compound  space group  theory  remark  ΔH_f [eV per atom]
Pd4H3  Pm-3m  DFT-r2SCAN  -  -0.06
B2PN  Pm  PET-OMAD-S (machine-learned potential)  doubtful: it includes the strain energy of another functional's geometry  -0.26
Ba2Zr3O8 (barium zirconium oxide)  C2/m  MACE-MPA-0+D3(BJ) (machine-learned potential)  -  -3.41
Ni-Pd-Cu compound Ni5PdCu2  I4/mmm  DFT-r2SCAN  -  0.06
Cu-Bi compound CuBi  Pmma  DFT-r2SCAN  -  0.09
Ba6ZrSe5O3  Fmm2  DFT-r2SCAN  -  -2.45
SnMgO2 (tin magnesium oxide)  P2_1/m  r2SCAN+D3(BJ)  doubtful: it includes the strain energy of another functional's geometry  -2.06
SrHPO3·H2O  P21/c  r2SCAN+rVV10  -  -2.04
Ga2SnF8 (gallium tin fluoride)  P-3m1  DFT-r2SCAN  -  -2.64
CaHf7S12 (calcium hafnium sulfide)  C2/m  DFT-r2SCAN  -  -1.84
Zr6Co2N (zirconium cobalt nitride)  P2_1/c  DFT-r2SCAN  -  -0.57
C5H5Ag2Cl2NS  P21/c  r2SCAN+rVV10  -  -0.21
AgHgTeI  R3m  r2SCAN+rVV10  -  -0.19
Cs2HfW3O12  R-3m  DFT-r2SCAN  -  -2.64
Ba3Tl2O6 (barium thallium oxide)  I4/mmm  DFT-r2SCAN  -  -1.98
KScNb6Cl18 (potassium scandium niobium chloride)  R3  DFT-r2SCAN  -  -1.76
Y-Pt-Cu compound Y2PtCu  Pmc2_1  DFT-r2SCAN  -  -0.83
Hf3GaO (hafnium gallium oxide)  Cmcm  SOGGA  -  -1.38
Sr2BN2F  Pnma  DFT-r2SCAN  -  -2.04
Cd-Zn-Ga compound Cd4ZnGa  P4/mmm  TM  -  0.06
V-Pd compound VPd  Pmma  rMS-RPBEl  -  -0.24
CsZn4Sb3 (cesium zinc antimonide)  P4/mmm  r2SCAN+rVV10  -  -0.23
NaBePO4  I-4  DFT-r2SCAN  -  -2.63
Zr3Ir2Zn  P4/mmm  DFT-r2SCAN  -  -0.70